1. cubic double perovskite Sr2CdWO6 (space group Fm-3m, no. 225): r2SCAN energy above hull (E_hull) 69 meV per atom, E_coh 5.53 eV atom⁻¹, mass density 6.77 g/cm³, ΔE_f with SOC -2.559 eV atom⁻¹
2. Rb3Mg2CdF9 (space group P-3m1, no. 164): r2SCAN energy above hull (E_hull) 2 meV per atom, E_coh 4.25 eV atom⁻¹, mass density 4.50 g/cm³
3. CoSn(BO3)2 (space group R-3, no. 148): r2SCAN+U energy above hull (E_hull) 0.0 meV per atom, mass density 5.08 g/cm³, ΔE_f with SOC -2.213 eV atom⁻¹
4. C18H10F4I2OS (space group P-1, no. 2): r2SCAN+rVV10 energy above hull (E_hull) 320 meV per atom, E_coh 5.03 eV atom⁻¹, mass density 2.24 g/cm³, ΔE_f with SOC -0.186 eV atom⁻¹
5. Cs2NaTlBr6 (space group Fm-3m): r2SCAN+rVV10 energy above hull (E_hull) 9 meV per atom, E_coh 2.86 eV atom⁻¹, mass density 4.65 g/cm³, ΔE_f with SOC -1.454 eV atom⁻¹
6. Ra2La2Cu2Ti2O11 (space group P4/mmm, no. 123): r2SCAN+U energy above hull (E_hull) 0.0 meV per atom, mass density 7.41 g/cm³, ΔE_f with SOC -2.939 eV atom⁻¹
7. Na2BeGeTe4 (space group I-4, no. 82): r2SCAN+rVV10 energy above hull (E_hull) 45 meV per atom, E_coh 3.08 eV atom⁻¹, mass density 4.36 g/cm³, ΔE_f with SOC -0.548 eV atom⁻¹
8. BaNd2MnS5 (space group I4/mcm, no. 140): r2SCAN (remark: 4f levels left out) energy above hull (E_hull) 8 meV per atom, mass density 4.94 g/cm³, total moment (4f moments not included) 0.00 μB per formula unit
9. NaAg2EuF8 (space group I422, no. 97): r2SCAN energy above hull (E_hull) 0.0 meV per atom, E_coh 3.84 eV atom⁻¹, mass density 5.44 g/cm³
10. C6H14Cl2MnN2O4 (space group P21): r2SCAN+rVV10 energy above hull (E_hull) 132 meV per atom, E_coh 4.29 eV atom⁻¹, mass density 1.76 g/cm³
11. LiScGeS3 (space group P2_1/m, no. 11): r2SCAN+rVV10 energy above hull (E_hull) 37 meV per atom, E_coh 4.61 eV atom⁻¹, mass density 3.12 g/cm³
12. TiPN3 (space group P-1, no. 2): r2SCAN energy above hull (E_hull) 109 meV per atom, E_coh 5.47 eV atom⁻¹, mass density 4.09 g/cm³
13. HoSbO4 (space group P21/c): r2SCAN (remark: 4f levels left out) energy above hull (E_hull) 0.0 meV per atom, mass density 7.87 g/cm³, ΔE_f with SOC -2.646 eV atom⁻¹
14. Rb2AgHCl6 (space group P2_1/c, no. 14): r2SCAN+rVV10 energy above hull (E_hull) 39 meV per atom, E_coh 2.77 eV atom⁻¹, mass density 3.12 g/cm³
15. Cr2Ti7O17 (space group P-1): r2SCAN+U energy above hull (E_hull) 23 meV per atom, mass density 4.38 g/cm³
16. Ca2Sb2S5 (space group P2_1/c, no. 14): r2SCAN+rVV10 energy above hull (E_hull) 1 meV per atom, E_coh 4.10 eV atom⁻¹, mass density 3.56 g/cm³, ΔE_f with SOC -1.276 eV atom⁻¹ [experimental value: density 3.52 g/cm³ (X-ray density, X-ray diffraction)]
17. Li4PdHfO6 (space group C2, no. 5): r2SCAN energy above hull (E_hull) 23 meV per atom, E_coh 5.02 eV atom⁻¹, mass density 5.95 g/cm³, ΔE_f with SOC -2.203 eV atom⁻¹
18. Na3Bi2NpTe6 (space group C2/m, no. 12): r2SCAN+rVV10 energy above hull (E_hull) 3 meV per atom, E_coh 3.24 eV atom⁻¹, mass density 6.35 g/cm³, ΔE_f with SOC -0.809 eV atom⁻¹
19. Ca3P2 (space group P-3m1, no. 164): r2SCAN+rVV10 energy above hull (E_hull) 12 meV per atom, E_coh 4.07 eV atom⁻¹, mass density 2.31 g/cm³ [experimental value: Ca3P2 (trigonal, R3m): density 2.51 g/cm³]
20. Al2Se2BrCl (space group Cm): r2SCAN+rVV10 energy above hull (E_hull) 9 meV per atom, E_coh 3.86 eV atom⁻¹, mass density 3.34 g/cm³
21. Sr2CuPoO6 (space group I4/m, no. 87): r2SCAN energy above hull (E_hull) 36 meV per atom, E_coh 4.48 eV atom⁻¹, mass density 6.82 g/cm³, ΔE_f with SOC -1.735 eV atom⁻¹
22. Tl2SnTeO6 (space group P-31c, no. 163): r2SCAN+rVV10 energy above hull (E_hull) 0.0 meV per atom, E_coh 4.10 eV atom⁻¹, mass density 7.25 g/cm³, ΔE_f with SOC -1.286 eV atom⁻¹
23. Tl2UO2Cl4 (space group C2/m): r2SCAN+rVV10 energy above hull (E_hull) 0.0 meV per atom, E_coh 4.44 eV atom⁻¹, mass density 6.14 g/cm³, ΔE_f with SOC -2.005 eV atom⁻¹
24. BaCeCl6 (space group C2/m, no. 12): r2SCAN+rVV10 energy above hull (E_hull) 61 meV per atom, E_coh 4.32 eV atom⁻¹, mass density 3.35 g/cm³
25. Ni3(BO3)2 (space group Pnnm, no. 58): r2SCAN+U energy above hull (E_hull) 0.0 meV per atom, mass density 4.86 g/cm³
26. CsSn2Br5 (space group I4/mcm, no. 140): r2SCAN+rVV10 energy above hull (E_hull) 0.0 meV per atom, E_coh 3.07 eV atom⁻¹, mass density 4.73 g/cm³, ΔE_f with SOC -1.171 eV atom⁻¹
27. Ag3NbF8 (space group C222): r2SCAN+rVV10 energy above hull (E_hull) 144 meV per atom, E_coh 4.11 eV atom⁻¹, mass density 4.23 g/cm³
28. Ac4N2Te2Se (space group C2/m, no. 12): r2SCAN+rVV10 energy above hull (E_hull) 4 meV per atom, E_coh 5.56 eV atom⁻¹, mass density 7.80 g/cm³, ΔE_f with SOC -1.919 eV atom⁻¹
29. Sr2GdCu2GaO7 (space group Ima2): r2SCAN energy above hull (E_hull) 0.0 meV per atom, E_coh 5.28 eV atom⁻¹, mass density 6.28 g/cm³
30. MnAsO4 (space group Pnc2, no. 30): r2SCAN+U energy above hull (E_hull) 93 meV per atom, mass density 5.60 g/cm³
31. C10H19Cl2N5O2 (space group P-1): r2SCAN+rVV10 energy above hull (E_hull) 133 meV per atom, E_coh 4.40 eV atom⁻¹, mass density 1.51 g/cm³
32. C18H10Cl2N2 (space group P21/c): r2SCAN+rVV10 energy above hull (E_hull) 255 meV per atom, E_coh 5.48 eV atom⁻¹, mass density 1.69 g/cm³